At the r2SCAN level, LaMgAg2Al2 (P-3m1) shows a quadrupole coupling size (Mg) of 0.743 MHz, a highest NQR line (Mg) of 0.223 MHz, a field gradient Vzz (Ag) of 2.49 ×10²¹ V/m², a field gradient's asymmetry (Ag) of 0.00, a field gradient Vzz (Al) of 1.32 ×10²¹ V/m² and a field gradient's asymmetry (Al) of 0.00.
According to r2SCAN+rVV10, recoil-free γ-ray resonance absorption by antimony-121 in AlSb has an isomer shift against InSb (Sb) of 1.46 mm/s and a quadrupole coupling (Sb) of 0.00 mm/s.
According to r2SCAN+rVV10, Cm2Cl3 (C2/m) has a nearest neighbours (Cm–Cl) of 2.77 Å.
According to r2SCAN, SrMgPd (P-62m) has a permittivity at 633 nm (ε1) of -11 and a permittivity at 633 nm (ε2) of 7.6.
According to r2SCAN+rVV10 with HSE06 band edges, a H vacancy (V_H) in P2N6H10S (P2_1/c) (site 4e at 0.47 0.23 0.7) (remark: further charges may be stable) has a transition level above valence band (+1/-1) of 1.47 eV and a transition level below conduction band (+1/-1) of 4.18 eV.
According to r2SCAN+rVV10, Tl2ZrS3 (P2_1/m) has a mean phonon frequency (Tl) of 46 cm-1, a mean phonon frequency (Zr) of 152 cm-1 and a mean phonon frequency (S) of 218 cm-1.
According to r2SCAN, the Ca 2p core level of Ca6In2O (Fm-3m) (reference: calcium, in space group 225) has a binding energy from the Fermi level of 345.64 eV, a binding energy shift of -0.56 eV, an initial state part of the shift of -0.69 eV and a screening part of the shift of 0.12 eV.
According to GW (G0W0 from r2SCAN), MoO3 (R3c) has a calculated band gap of 3.95 eV. Experimentally, MoO3 (Pnma) has an optical gap of 3.05 eV (direct edge, optical spectra).
At the r2SCAN+rVV10 level, C30H22Br8Cd2N4O12 (P-1) shows an energy above hull of 291 meV/atom, a cohesive energy of 4.83 eV/atom and a density of 2.63 g/cm³.
At the r2SCAN+rVV10 level, Sr2GeTeSe5 (Cmc2_1) shows a states at the Fermi level per eV per atom of its element (Sr 4d) of 0.024, a states at the Fermi level per eV per atom of its element (Ge 4s) of 0.099, a states at the Fermi level per eV per atom of its element (Ge 4p) of 0.095, a states at the Fermi level per eV per atom of its element (Te 5s) of 0.008, a states at the Fermi level per eV per atom of its element (Te 5p) of 0.23 and a states at the Fermi level per eV per atom of its element (Se 4p) of 0.080.
At the r2SCAN+SOC level, Sc4CuAuZnAl (P3m1) (3 + 3 superlattice) shows a density of states within about 0.4 eV of the Fermi level of 0.709 states/eV per atom.
According to r2SCAN, RhZn13 (C2/m) has an energy of formation of -0.14 eV per atom.